Calculated properties

When BaCaS2 in P63/mmc is calculated with r²SCAN+rVV10, the effective mass of electrons in the (001) plane is 0.67 m0 and the effective electron mass in the c direction is 0.47 m0.
We ran DFT (r2SCAN) on AgBiOS in Pcca, #54 and found that its conduction-band effective mass along a is 0.24 m0, its effective electron mass in the c direction is 0.25 m0 and its b-axis electron effective mass is 0.89 m0.
We ran DFT (r2SCAN) on copper germanium selenide in Cmc21, #36 and found that its effective electron mass in the c direction is 0.050 m0, its b-axis electron effective mass is 0.090 m0 and its conduction-band effective mass along a is 0.092 m0.
We ran DFT (r2SCAN) on YTa3O9 in P21/m, #11 and found that its b-axis electron effective mass is 0.71 m0, its electron effective mass in a direction tilted 25 degrees from the c axis is 1.1 m0 and its conduction-band effective mass 25° off the bc-plane normal is 3.0 m0.
When KCrVBr6 in P-31c, #163 is calculated with r²SCAN+U+rVV10, the effective mass of electrons in the (001) plane is 15 m0 and the effective electron mass in the c direction is 14 m0.
We ran r²SCAN+rVV10 on C15H12N2O3 in P21, #4 and found that its b-axis electron effective mass is 5.1 m0, its electron effective mass me* at 6° from a is 6.6 m0 and its electron effective mass me* at 6° from the (001) normal is 23 m0.
When RbSnVCl6 in P312 is calculated with r²SCAN+U+rVV10, the effective mass of electrons in the (001) plane is 4.2 m0 and the effective electron mass in the c direction is 8.8 m0.
We ran r²SCAN+rVV10 on Na2HoPuTe4 in P2/m, #10 and found that its b-axis electron effective mass is 5.1 m0, its electron effective mass me* at 7° from a is 13 m0 and its electron effective mass me* at 7° from the (001) normal is 19 m0.
When CsAg2AlF6 in R-3, #148 is calculated with DFT (r2SCAN), the effective mass of electrons in the (001) plane is 0.53 m0 and the effective electron mass in the c direction is 0.55 m0.
When potassium arsenite in Pbcm, #57 is calculated with DFT (r2SCAN), the effective electron mass in the c direction is 1.7 m0, the b-axis electron effective mass is 2.3 m0 and the conduction-band effective mass along a is 3.8 m0.
We ran r²SCAN+rVV10 on Ba2SnTe3 in C2/c, #15 and found that its b-axis electron effective mass is 0.13 m0, its electron effective mass in a direction tilted 10 degrees from the c axis is 1.0 m0 and its conduction-band effective mass 10° off the bc-plane normal is 2.3 m0.
When C10H14N8O5 in Pmmn, #59 is calculated with r²SCAN+rVV10, the effective electron mass in the c direction is 2.2 m0, the conduction-band effective mass along a is 15 m0 and the b-axis electron effective mass is 20 m0.
We ran r²SCAN+rVV10 on NaSH·H2O in C2/m, #12 and found that its electron effective mass me* at 27° from the (001) normal is 0.41 m0, its b-axis electron effective mass is 0.46 m0 and its effective electron mass at 5° to the [10−1] direction is 0.48 m0.
We ran DFT (r2SCAN) on CaZr2TeO8 in Cmmm and found that its conduction-band effective mass along a is 0.45 m0, its b-axis electron effective mass is 0.69 m0 and its effective electron mass in the c direction is 14 m0.
When K3Np2O5F2 in I4/mmm, #139 is calculated with DFT (r2SCAN), the effective mass of electrons in the (001) plane is 4.5 m0.
When BaMn(PO4)2 in C2/m is calculated with r²SCAN+U, the b-axis electron effective mass is 9.6 m0 and the electron effective mass me* at 40° from a is 14 m0.
When LaRhS3 in Pnma is calculated with DFT (r2SCAN), the b-axis electron effective mass is 0.54 m0, the effective electron mass in the c direction is 0.83 m0 and the conduction-band effective mass along a is 1.7 m0.
When Mn2Sn3O8 in C2/m, #12 is calculated with r²SCAN+U, the b-axis electron effective mass is 0.29 m0, the electron effective mass in a direction tilted 2 degrees from the c axis is 0.30 m0 and the conduction-band effective mass 2° off the bc-plane normal is 0.36 m0.
We ran DFT (r2SCAN) on Na3AgF7 in Cm, #8 and found that its b-axis electron effective mass is 5.8 m0, its electron effective mass me* at 7° from the (001) normal is 6.0 m0 and its electron effective mass me* at 7° from a is 6.9 m0.
When C7H3NO4Zn in Pna21, #33 is calculated with r²SCAN+rVV10, the conduction-band effective mass along a is 4.2 m0, the effective electron mass in the c direction is 5.2 m0 and the b-axis electron effective mass is 16 m0.
We ran r²SCAN+rVV10 on C8H20AgBiI5N in P-1, #2 and found that its effective electron mass at 16° to the [101] direction is 1.5 m0, its effective electron mass at 11° to the [110] direction is 5.2 m0 and its effective electron mass at 14° to the [1−1−1] direction is 8.1 m0.
When Ba4Sm4Zn3PtO15 in P63mc, #186 is calculated with DFT (r2SCAN), the effective mass of electrons in the (001) plane is 6.7 m0 and the effective electron mass in the c direction is 9.3 m0.
When Na6PtAs2 in R-3m, #166 is calculated with DFT (r2SCAN), the effective mass of electrons in the (001) plane is 0.42 m0 and the effective electron mass in the c direction is 1.0 m0.
When GaSeI in Pca21, #29 is calculated with r²SCAN+rVV10, the effective electron mass in the c direction is 0.33 m0, the b-axis electron effective mass is 0.56 m0 and the conduction-band effective mass along a is 0.59 m0.